AuSn2 with Ni on 2 of 8 Au sites by r2SCAN → volumetric change from elements to compound -0.189 %, enthalpy of formation -0.163 eV/atom, energy above competing phases 0.013 eV/atom
CuSn:Ag (1 Ag_Cu per 10 Cu sites) by r2SCAN → volumetric change from elements to compound -3.79 %, enthalpy of formation -0.0344 eV/atom, energy above competing phases 0.0132 eV/atom
Cu<sub>6</sub>Sn<sub>5</sub>:Pd (6 Pd_Cu per 12 Cu sites) by r2SCAN → volumetric change from elements to compound -6.35 %, enthalpy of formation -0.3315 eV/atom, energy above competing phases 0.0019 eV/atom
Pd3Sn with Sb on 1 of 5 Sn sites by r2SCAN → volumetric change from elements to compound -12.22 %, enthalpy of formation -0.5149 eV/atom, energy above competing phases 0.0047 eV/atom
compound Ag<sub>5</sub>Zn<sub>8</sub> by r2SCAN → volumetric change from elements to compound -0.829 %, enthalpy of formation -44.6 kJ/mol, energy above competing phases -14 kJ/mol
Cu<sub>10</sub>Sn<sub>3</sub>:Zn (1 Zn_Sn per 6 Sn sites) by r2SCAN → volumetric change from elements to compound -7.36 %, enthalpy of formation -0.00525 eV/atom, energy above competing phases 0.023 eV/atom
Cu<sub>9</sub>In<sub>4</sub>:Sn (6 Sn_In per 16 In sites) by r2SCAN → volumetric change from elements to compound -9.55 %, enthalpy of formation 0.0074 eV/atom, energy above competing phases 0.0436 eV/atom
Ni3In by r2SCAN → volumetric change from elements to compound -12.4 %, enthalpy of formation -22.24 kJ/mol, energy above competing phases 20.8 kJ/mol
AuSn by r2SCAN → volumetric change from elements to compound 2.07 %, enthalpy of formation -37.2 kJ/mol, energy above competing phases -12.4 kJ/mol
AuIn<sub>2</sub>:Bi (4 Bi_In per 14 In sites) by r2SCAN → volumetric change from elements to compound -0.24 %, enthalpy of formation -0.1950 eV/atom, energy above competing phases 0.0347 eV/atom
Cu<sub>11</sub>Sb<sub>3</sub>:Zn (1 Zn_Sb per 6 Sb sites) by r2SCAN → volumetric change from elements to compound -10.1 %, enthalpy of formation 0.0639 eV/atom, energy above competing phases 0.072 eV/atom
Au5Zn8 by r2SCAN → volumetric change from elements to compound -0.95 %, enthalpy of formation -230.6 kJ/mol, energy above competing phases 22.4 kJ/mol, E-modulus 144.600 GPa, bulk modulus 126.7 GPa, shear modulus 55.2 GPa
Pd<sub>2</sub>Al<sub>3</sub>:Sb (1 Sb_Al per 12 Al sites) by r2SCAN (remark: it fails the test of stability) → volumetric change from elements to compound 0.04 %, enthalpy of formation -0.7460 eV/atom, energy above competing phases 0.0594 eV/atom
Cu<sub>6</sub>Sn<sub>5</sub>:Bi (4 Bi_Sn per 10 Sn sites) by r2SCAN (remark: it fails the test of stability) → volumetric change from elements to compound -8.39 %, enthalpy of formation 0.0496 eV/atom, energy above competing phases 0.0779 eV/atom
NiAl<sub>3</sub>:Pt (2 Pt_Ni per 8 Ni sites) by r2SCAN → volumetric change from elements to compound -0.172 %, enthalpy of formation -0.480 eV/atom, energy above competing phases 0.013 eV/atom
Cu<sub>9</sub>In<sub>4</sub>:Pt (4 Pt_Cu per 36 Cu sites) by r2SCAN → volumetric change from elements to compound -9.53 %, enthalpy of formation -0.114 eV/atom, energy above competing phases 0.046 eV/atom